{"formula": "K2Tl2SiTe4", "sg": "C2/c", "xc": "r2SCAN meta-GGA", "volume of the unit cell [Å³]": 1452, "number of formula units Z": 4}
{"formula": "AgAsBr4", "sg": "C2/m", "xc": "vdW-DF-cx", "volume of the unit cell [Å³]": 335.8, "number of atoms in the cell": 12}
{"formula": "NaGa2", "sg": "P4/nmm", "xc": "r2SCAN meta-GGA", "volume of the unit cell (6 atoms) [Å³]": 129.2}
{"formula": "Sc2YLuO6", "sg": "Pm, monoclinic", "xc": "MACE-MPA-0 (machine-learned potential)", "volume of the unit cell (10 atoms) [Å³]": 135.8}
{"formula": "CoNiCuGe", "sg": "F-43m, cubic", "xc": "r2SCAN meta-GGA", "volume of the unit cell [Å³]": 183.2, "number of formula units Z": 4}
{"formula": "tetragonal Mo2N", "xc": "r2SCAN meta-GGA", "volume of the unit cell [Å³]": 143.5, "number of atoms in the cell": 12}
{"formula": "Ce2TiReN6", "sg": "P2_1/c, monoclinic", "xc": "r2SCAN meta-GGA", "volume of the unit cell (Z = 2) [Å³]": 237.0}
{"formula": "NiRhBi2", "sg": "P-3m1, trigonal", "xc": "r2SCAN meta-GGA", "volume of the unit cell [Å³]": 80.64, "number of atoms in the cell": 4}
{"formula": "YNbSe4", "sg": "I4_1/a, tetragonal", "xc": "r2SCAN meta-GGA", "volume of the unit cell [Å³]": 635.7, "number of formula units Z": 4, "volume per atom [Å³]": 26.49}
{"formula": "ThH2Br2", "sg": "R-3m, rhombohedral", "xc": "r2SCAN+rVV10", "volume of the unit cell (hexagonal axes, 15 atoms) [Å³]": 314.4, "volume per atom [Å³]": 20.96}
{"formula": "Li3Ca3CdPb", "sg": "R-3m, rhombohedral", "xc": "DFT (PBEsol)", "volume of the unit cell (hexagonal axes, 24 atoms) [Å³]": 645.6}
{"formula": "Zn2SnSiN4", "sg": "Pmn2_1, orthorhombic", "xc": "r2SCAN meta-GGA", "volume of the unit cell [Å³]": 188.0, "number of formula units Z": 2, "volume per atom [Å³]": 11.75}
{"formula": "Cd2HgTe3", "sg": "Cmc21", "xc": "r2SCAN meta-GGA", "volume of the unit cell (24 atoms) [Å³]": 848.7}
{"formula": "HfGeO4", "sg": "I4_1/amd, tetragonal", "xc": "r2SCAN+rVV10", "volume of the unit cell [Å³]": 276.7, "number of atoms in the cell": 24}
{"formula": "YMg9Cu3", "sg": "C2/m", "xc": "r2SCAN meta-GGA", "volume of the unit cell (Z = 2) [Å³]": 510.6, "volume per atom [Å³]": 19.64}
{"formula": "KMn2Se3", "sg": "C2/m", "xc": "r2SCAN+rVV10", "volume of the unit cell [Å³]": 679.9, "number of formula units Z": 4, "volume per atom [Å³]": 28.33}